First-principles data

[r2SCAN+rVV10 and r2SCAN] trigonal Cr₂ZrO₈ (P-3m1): electron Frohlich coupling = 2.82, electron polaron binding = 201 meV, electron polaron mass = 2.8 m_e, hole Frohlich coupling = 4.38, hole polaron binding = 322 meV